First-principles data

tetragonal lithium hydroxide (space group P4/nmm, no. 129) by PBE+D3(BJ) => unit cell volume 50.52 Å³, number of formula units Z 2
TiCo2Al5 (space group P2/m) by r2SCAN => volume of the unit cell 109.5 Å³, number of formula units Z 1
monoclinic Y$_{3}$Au$_{4}$Ge$_{2}$ (space group C2/m, no. 12) by r2SCAN => cell volume 382.0 Å³, number of formula units Z 2, volume per atom 21.22 Å³
rhombohedral NaAgF$_{2}$ (space group R$\bar{3}$m, no. 166) by r2SCAN => cell volume V (hexagonal axes, Z = 3) 159.7 Å³
trigonal InAl$_{5}$P$_{3}$Sb$_{3}$ (space group P3m1, no. 156) by PET-MAD-S 1.6 (machine-learned potential) => conventional cell volume 306.7 Å³, number of formula units Z 1
tetragonal La$_{2}$Ni$_{3}$AuSb$_{4}$ (space group P$\bar{4}$m2, no. 115) by r2SCAN => unit cell volume 213.3 Å³, number of formula units Z 1
trigonal Mn$_{2}$Hg$_{2}$SeTe$_{3}$ (space group P3m1, no. 156) by MACE-MPA-0 (machine-learned potential) => unit cell volume 269.9 Å³, number of formula units Z 1
Ag2HgSiSSe3 (space group Cm) by r2SCAN => cell volume (Z = 2) 397.3 Å³
trigonal RbScGeBr$_{6}$ (space group P312, no. 149) by r²SCAN+rVV10 => unit cell volume 315.4 Å³, number of formula units Z 1, volume per atom 35.04 Å³
trigonal Lu$_{2}$Sc$_{2}$NH$_{4}$ (space group P$\bar{3}$m1, no. 164) by PBE => cell volume V 111.4 Å³, number of formula units Z 1
tetragonal Hf$_{2}$CoCu (space group P4/mmm, no. 123) by r2SCAN => volume of the unit cell (4 atoms) 65.36 Å³, volume per atom 16.34 Å³
monoclinic cobalt monosilicide (space group P2$_{1}$/c, no. 14) by r2SCAN => unit cell volume 84.40 Å³, number of atoms in the cell 8
NiAs-type NiBi (space group P63/mmc) by PBEsol => conventional cell volume (4 atoms) 75.51 Å³
monoclinic Si$_{11}$C (space group Cm, no. 8) by r2SCAN => unit cell volume (24 atoms) 437.8 Å³
SnAuAgIn (space group I-4m2) by r2SCAN => cell volume V (Z = 2) 167.7 Å³
monoclinic Lu$_{3}$GeS$_{2}$ (space group C2/c, no. 15) by r2SCAN => conventional cell volume 504.3 Å³, number of formula units Z 4, volume per atom 21.01 Å³
trigonal In$_{3}$Al$_{2}$BN$_{6}$ (space group P31m, no. 157) by PW91 => cell volume 149.2 Å³, number of atoms in the cell 12
trigonal Y$_{2}$MgS$_{3}$ (space group P$\bar{3}$m1, no. 164) by r2SCAN => cell volume 120.8 Å³, number of formula units Z 1
monoclinic C$_{6}$H$_{9}$InF$_{3}$NO (space group P2$_{1}$/c, no. 14) by r²SCAN+D3(BJ) => cell volume V (84 atoms) 842.9 Å³
LiAl3 (space group P63/mmc) by PET-OMat-S (machine-learned potential) => unit cell volume 130.3 Å³, number of atoms in the cell 8, volume per atom 16.29 Å³
rhombohedral La$_{2}$SnI$_{2}$ (space group R$\bar{3}$m, no. 166) by rVV10 => cell volume (hexagonal axes, 15 atoms) 606.3 Å³
monoclinic Ba$_{2}$InGaO$_{5}$ (space group Cm, no. 8) by HSE06 => cell volume V (Z = 2) 290.7 Å³
cubic PbBe$_{4}$HfO$_{7}$ (space group F$\bar{4}$3m, no. 216) by r2SCAN => cell volume 490.9 Å³, number of formula units Z 4, volume per atom 9.440 Å³
tetragonal Ag$_{4}$H$_{3}$F (space group I4/mmm, no. 139) by r²SCAN+SOC => unit cell volume 194.9 Å³, number of atoms in the cell 16